P4/nmm ThOS(001) on R-3m CdCl2(0001) | r²SCAN+rVV10 | work of separation per unit area 0.21 J/m² | shortest interatomic distance across the interface 3.47 Å | dipole-induced potential shift at the interface 0.21 eV
hexagonal Ti(0001) with a cubic Pd3Sn(111) overlayer | r²SCAN+rVV10 | work of separation per unit area 4.46 J/m² | shortest interatomic distance across the interface 2.68 Å | Φ(Pd3Sn) − Φ(Ti) -0.03 eV
orthorhombic BiGaO3(010) with an orthorhombic GdScO3(110) overlayer | r²SCAN+rVV10 | work of separation per unit area 1.43 J/m² | shortest interatomic distance across the interface 2.11 Å | dipole-induced potential shift at the interface 1.29 eV
Pca21 ZrO2(110) on P2/c Lu2WO6(001) | r²SCAN+rVV10 | work of separation per unit area 3.56 J/m² | shortest interatomic distance across the interface 1.90 Å | dipole-induced potential shift at the interface -0.140 eV
cubic Au(111) with a cubic ErSb(100) overlayer, lattice match 3 | r²SCAN+rVV10 | work of separation per unit area 1.62 J/m² | shortest interatomic distance across the interface 2.72 Å | Φ(ErSb) − Φ(Au) -1.08 eV
Cr(110) on TiAl-terminated Ti3AlN(111) | r²SCAN+rVV10 | interface separation energy 4.62 J/m² | adhesion work (no more than twice the surface energy of the metal) 4.62 J/m² | θ_c 61.6 deg | interfacial separation 2.21 Å
tetragonal ZnSnSb2(110) with a cubic CoSi(110) overlayer | r²SCAN+rVV10 (remark: this method failed a lab check: work of separation) | work of separation per unit area 1.48 J/m²
orthorhombic BaMgF4(010) with a HfO2(110) (Pca21) overlayer | r²SCAN+rVV10 | work of separation per unit area 1.11 J/m² | shortest interatomic distance across the interface 2.16 Å | dipole-induced potential shift at the interface 0.526 eV
cubic InP(110) with a trigonal CuScS2(11-20) overlayer | r²SCAN+rVV10 | work of separation per unit area 0.652 J/m² | shortest interatomic distance across the interface 2.22 Å | dipole-induced potential shift at the interface 0.177 eV
Fm-3m LiBr(110) on Cmc21 Rb2S3(100), fit 3 | r²SCAN+rVV10 | work of separation per unit area 0.410 J/m² | shortest interatomic distance across the interface 2.45 Å | dipole-induced potential shift at the interface 0.347 eV
Bi(0001) on Al-terminated Ta2AlC(0001) | r²SCAN+rVV10 | interface separation energy 1.12 J/m² | adhesion work (no more than twice the surface energy of the metal) 0.62 J/m² | θ_c 0 deg | interfacial separation 2.42 Å
hexagonal LaGa2(10-12) with a hexagonal WC(10-10) overlayer | r²SCAN+rVV10 | work of separation per unit area 2.68 J/m² | shortest interatomic distance across the interface 2.07 Å | Φ(WC) − Φ(LaGa2) 2.86 eV
trigonal SnS2(0001) with a hexagonal CdSe(10-10) overlayer | r²SCAN+rVV10 | work of separation per unit area 0.20 J/m² | shortest interatomic distance across the interface 3.29 Å | dipole-induced potential shift at the interface 0.03 eV
Tl(0001) on LaB6(111) | r²SCAN+rVV10 | interface separation energy 0.86 J/m² | adhesion work (no more than twice the surface energy of the metal) 0.86 J/m² | θ_c 33 deg | interfacial separation 2.55 Å
monoclinic ZnSiO3(110) with a rhombohedral Ga2O3(10-11) overlayer | r²SCAN+rVV10 | work of separation per unit area 1.28 J/m² | shortest interatomic distance across the interface 1.86 Å | dipole-induced potential shift at the interface -0.11 eV
P41212 SiO2(001) on R-3m NaN3(01-12) | r²SCAN+rVV10 | work of separation per unit area 1.18 J/m² | shortest interatomic distance across the interface 1.78 Å | dipole-induced potential shift at the interface 2.82 eV